DFT results

Fe₂Co₅Ni₄Pd (#12) was studied in EAM (force field), where its V/N equals 11.5 Å³/atom.